First-principles data

1. MnYSi(001) (P4/nmm, No. 129), terminated by Y over Si: r2SCAN on-site magnetic moment μ of the outermost Mn atoms 3.42 μ_B
2. strontium yttrium ruthenate (Sr2YRuO6) (P21/c, No. 14), (10-1) face, terminated by O over O and O: r2SCAN on-site magnetic moment μ of the outermost Ru atoms 1.37 μ_B
3. Al8Cu4Np(110) (I4/mmm, No. 139), terminated by half a plane of Cu over 2 Al: r2SCAN on-site magnetic moment μ of the outermost Np atoms 3.48 μ_B
4. WCaF5(10-2) (C2/c, No. 15), terminated by F over CaWF3: r2SCAN+U on-site magnetic moment μ of the outermost W atoms 1.34 μ_B